Simulation summary

Compound	Space group	Functional	Result
orthorhombic CsBi2F7	Cmm2, #35	r²SCAN	unit cell volume (20 atoms) 384.2 Å³
Al3GaSb4	P-43m	LDA	unit cell volume (8 atoms) 225.9 Å³
monoclinic Rb2Ag2ThTe4	C2/m, #12	r2SCAN+rVV10	unit cell volume (18 atoms) 608.9 Å³
triclinic Pb2Hg4Se3S3	P1, #1	PET-OMAD-S (machine-learned potential)	unit cell volume 347.6 Å³; number of formula units Z 1; volume per atom 28.97 Å³
Tl3BeCl5	I4/mcm	r2SCAN+rVV10	unit cell volume 939.6 Å³; number of formula units Z 4; volume per atom 26.10 Å³
monoclinic Ga2In2AsSb3	Cm, #8	PET-OMat-S (machine-learned potential)	unit cell volume 503.1 Å³; number of formula units Z 2
orthorhombic SrCaIr4In4	Cmmm, #65	rev-vdW-DF2	unit cell volume (20 atoms) 443.2 Å³
AlGaSb2	P-4m2	PBEsol+D3(BJ)	unit cell volume (4 atoms) 111.7 Å³
Gd2AgAl3	Pmm2	r²SCAN	unit cell volume (6 atoms) 130.6 Å³; volume per atom 21.77 Å³
Rh2CdZn3	Cmmm	HSE06	unit cell volume (12 atoms) 175.8 Å³; volume per atom 14.65 Å³
Li2Ni3CuGe2	P-4m2	r²SCAN	unit cell volume (Z = 1) 91.04 Å³
LiUFe4P4	Cmmm	PET-OMat-S (machine-learned potential)	unit cell volume (Z = 2) 264.0 Å³
trigonal PbTiS2Se2	P3m1, #156	LDA	unit cell volume (Z = 2) 258.8 Å³; volume per atom 21.57 Å³
rhombohedral Na2SrGeS4	R3c, #161	revPBE	unit cell volume (hexagonal axes) 3630 Å³; number of formula units Z 18; volume per atom 25.21 Å³
trigonal HgSb2	P-3m1, #164	r2SCAN+rVV10	unit cell volume 85.65 Å³; number of atoms in the cell 3
OsO4	C2/c	PET-MAD (a learned potential that was trained on r2SCAN), at its own relaxed structure and not DFT's	unit cell volume (20 atoms) 331.2 Å³
In4Ga3AlP8	P-4m2	PET-OMat-S (machine-learned potential)	unit cell volume 376.3 Å³; number of atoms in the cell 16
monoclinic NiSbSe4	C2/m, #12	r2SCAN+rVV10	unit cell volume (Z = 2) 268.7 Å³; volume per atom 22.39 Å³
orthorhombic LiSbS2	Fdd2, #43	rev-vdW-DF2	unit cell volume (Z = 8) 657.6 Å³
Zn4InPbSi2As8	Amm2	GAM	unit cell volume 813.7 Å³; number of atoms in the cell 32; volume per atom 25.43 Å³
tetragonal TaMoVCrC2	P4mm, #99	r²SCAN	unit cell volume 68.65 Å³; number of atoms in the cell 6
cubic MnRhCoSi	F-43m, #216	HISS	unit cell volume 199.3 Å³; number of atoms in the cell 16; volume per atom 12.46 Å³
tetragonal ZrRuIrIn	I-4m2, #119	MACE-MPA-0 (machine-learned potential)	unit cell volume 137.6 Å³; number of formula units Z 2; volume per atom 17.20 Å³
3R-tantalum carbosulfide	-	HSE06+D3(BJ)	unit cell volume (hexagonal axes) 224.7 Å³; number of atoms in the cell 15; volume per atom 14.98 Å³